| Crystal | Space group | Theory | Remark | Net moment [μB/formula unit] |
|---|---|---|---|---|
| K2HgZn2GeTe6 | C2/c, no. 15 | DFT-r2SCAN | - | 0.00 |
| CoPtAl2 | Fm-3m, no. 225 | DFT-r2SCAN | - | 0.00 |
| Cd2ZnTe2Se | Cc | r2SCAN+rVV10 | - | 0.00 |
| CaNd3Pt8 | R3m, no. 160 | DFT-r2SCAN | 4f moments left out | 0.00 |
| TaFe2As3 | Pmn21, no. 31 | r2SCAN+rVV10 | the magnetic order is undecided | 0.04 |
| FeC2N4H2 | Pnnm, no. 58 | r2SCAN+rVV10 | - | 0.00 |
| YBi4Te2 | R-3m, no. 166 | r2SCAN+D4 | - | 0.00 |
| BaEr2NiO5 | Immm, no. 71 | DFT-r2SCAN | other calculations of this phase find no net moment | 8.00 |
| RuCoNiCu2Al5 | Amm2 | DFT-r2SCAN | another spin order may be lower | 0.52 |
| K5SiN3 | P21/m, no. 11 | DFT-r2SCAN | - | 0.00 |
| W2RuRhB2 | Amm2, no. 38 | DFT-r2SCAN | - | 0.00 |
| D03-ordered triiron aluminide | - | PBE+D3 | - | 5.8 |